Computed values

Within VASP (PBEsol), GaAs grown at 900 °C and anion share 0.55 with Be and Te doping concentrations of 10^20.3 and 10^18.2 cm⁻³ is found to have a log₁₀(p/cm⁻³) of 20.30, a log₁₀ of the solute saturation concentration in cm⁻³ of 20.82 and a supersaturation Δμ of -0.344 eV. a crystal of BAs grown at anion share 0.8 and a temperature of 900 °C, with beryllium doping of 10^19.2 per cm³ was studied in HSE06 (33% exact exchange in cubic BN) defect energies in mass action, where its log₁₀(p/cm⁻³) equals 19.20, its log₁₀ of the solute saturation concentration in cm⁻³ equals 18.99 and its supersaturation Δμ equals 0.0983 eV. Within our DFT code (r²SCAN), diamond (C), doped with 10^19 cm⁻³ B, grown at 1700 °C is found to have a log₁₀(p/cm⁻³) of 17.80, a log₁₀ of the solute saturation concentration in cm⁻³ of 20.28 and a supersaturation Δμ of -1.06 eV. Within VASP (PBEsol with hybrid band edges), a crystal of AlSb grown at anion share 0.5 and a temperature of 800 °C, with germanium doping of 10^18 per cm³ is found to have a log₁₀(p/cm⁻³) of 17.89, a log₁₀ of the solute saturation concentration in cm⁻³ of 19.93 and a supersaturation Δμ of -0.545 eV. a WS₂-based mixed crystal with 50% WSe₂ and dopant densities of 10^18 phosphorus and 10^19.1 fluorine atoms per cm³, grown with anion share 0.7 at 600 °C was studied in VASP (PBEsol with hybrid band edges), where its log₁₀(p/cm⁻³) equals 16.99 and its supersaturation Δμ equals 1.40 eV. Within VASP (PBEsol), a crystal of ZnTe grown at anion share 0.28 and a temperature of 1000 °C, with arsenic doping of 10^17.9 per cm³ is found to have a log₁₀(p/cm⁻³) of 18.60, a common logarithm of the compensating charge per cubic centimetre of 14.24, a log₁₀ of the solute saturation concentration in cm⁻³ of 20.44 and a supersaturation Δμ of -1.11 eV. 4H-SiC, doped with 10^18.3 cm⁻³ Al, grown at 2200 °C with anion share 1 and 10^−1 bar of hydrogen, annealed at 1200 °C was studied in our DFT code (r²SCAN) (remark: hydrogen from H2 or its compound with the anion, whichever gives it the lower chemical potential), where its log₁₀(p/cm⁻³) equals 17.67, its common logarithm of the compensating charge per cubic centimetre equals 13.76 and its supersaturation Δμ equals -1.84 eV. a 4H-SiC crystal grown in hydrogen (10^−1 bar, 2000 °C, anion share 0.5) with Al incorporated at 10^19.8 cm⁻³ and then heat-treated at 1200 °C was studied in VASP (PBEsol with hybrid band edges) (remark: hydrogen from H2 or its compound with the anion, whichever gives it the lower chemical potential), where its log₁₀(p/cm⁻³) equals 17.17, its common logarithm of the compensating charge per cubic centimetre equals 17.62 and its supersaturation Δμ equals -0.157 eV.